- sodium scandium arsenide Na13Sc2As3 in P-3m1, spin-orbit: if heavy: r2SCAN meta-GGA ρ(300 K) for 8 nm × 8 nm wire (r2SCAN, SOC-corrected where applicable) 19.0 micro-ohm cm
- Cs5NbS4F2 in Amm2: r²SCAN+rVV10 Bader volume averaged over Cs sites 38.6 Å^3, Bader volume averaged over Nb sites 14.8 Å^3, Bader volume averaged over S sites 39.8 Å^3, Bader volume averaged over F sites 18.9 Å^3
- intermetallic Zr2Ta3Cr in R-3m: GGA-PBEsol electronic density of states near the Fermi level (within about 0.2 eV) 1.534 states/eV per atom
- iron cobalt telluride FeCoTe2 in P-3m1: SOGGA mean atomic volume 16 Å3/atom
- strontium rhodium oxide SrRh2O4 in Pnma: r2SCAN meta-GGA effective mass of electrons along the crystallographic a axis 1.1 mₑ, c-axis electron effective mass 1.1 mₑ, electron effective mass along [010] 1.3 mₑ
- gallium niobate in C2/m, point defect V(Ga), in the growth that favours it most: r²SCAN with HSE06 band edges formation energy in the +2 charge state with the Fermi level at the valence band maximum 2.60 eV, formation energy in the +1 charge state with the Fermi level at the valence band maximum 3.81 eV, formation energy in the 0 charge state with the Fermi level at the valence band maximum 5.69 eV, formation energy in the -3 charge state with the Fermi level at the valence band maximum 11.46 eV
- lanthanum manganese tin sulfide La6MnSn2S14 in P3, (10-10) surface, top layer S, then S, La, SnS, S, La and S, from the bulk band edges: HSE06 hybrid DFT surface electron affinity 3.3 eV
- intermetallic Ba2Pt4InSn in P-3m1: r2SCAN meta-GGA absolute value of eQV_zz/h at the indium nucleus 419 MHz, In NQR frequency ν_NQR (highest line) 69.9 MHz, EFG V_zz (Sn) 15.5 ×10²¹ V/m², EFG asymmetry parameter η at the Sn site 0.00
- a-La2O3, point defect Se(O), mean over sites, Fermi level at the valence band's top, against trigonal Se and O2 molecules: r2SCAN meta-GGA (remark: the same calculation in HSE06 failed its lab check; a learned potential made the glass) formation energy of the +2 charge state 0.39 eV, formation energy of the +1 charge state 1.85 eV, formation energy of the 0 charge state 2.46 eV, formation energy of the -1 charge state 5.81 eV
- PtSe in Fm-3m: r2SCAN meta-GGA electronic density of states near the Fermi level (within about 0.4 eV) 0.481 states/eV per atom, Hill-averaged shear modulus G_H 38.89 GPa, modulus of elasticity (Hill average) 107.1 GPa, elastic modulus C11 287.1 GPa, elastic modulus C12 74.51 GPa, elastic modulus C44 16.72 GPa
- pilsenite (Bi4Te3) in R-3m: r2SCAN meta-GGA magnetic moment 0.0 Bohr magnetons per atom
- ZnSiSb2 in I-42d: r²SCAN+rVV10 effective mass of holes in the a–b plane 0.28 mₑ, hole effective mass along the c axis 0.24 mₑ
- iridium silicide Ir2Si in Fm-3m: r2SCAN meta-GGA min. optical phonon freq. at Γ (imag. as negative) 160.1 cm-1
- HfGeTe in P4/nmm: r2SCAN meta-GGA temperature coefficient of resistance (TCR) at 300 K 0.37 % per K, volume resistivity at 77 K 2.4 micro-ohm cm, 8 nm wire resistivity at 300 K along the best of three axes 34 micro-ohm cm, current-weighted carrier mean free path ℓ (300 K) 18 nm, transport relaxation time τ_tr (Drude model, 300 K) 22 fs, κ_e (Wiedemann–Franz, 300 K) 45 W m⁻¹ K⁻¹
- titanium copper phosphide TiCu2P2 in P-3m1: r2SCAN meta-GGA a-axis resistivity at 300 K 38 micro-ohm cm, ρ (I ∥ c) at 300 K 20 micro-ohm cm
- neptunium plutonium sulfide Np4PuS10 in I4/m: r²SCAN shifted to the HSE06 gap RI (long-wavelength limit) 2.98, high-frequency dielectric constant ε_∞ 8.89, n(589 nm) 3.49, Δn (long-wavelength limit) 0.008, birefringence Δn at 589 nm 0.103, absorption threshold for vertical transitions at α = 1 μm⁻¹ 1.77 eV